Simulation summary

When Pd5Zn (P-62m, #189) is calculated with r2SCAN meta-GGA, the cell volume is 88.20 Å³ and the number of atoms in the cell is 6.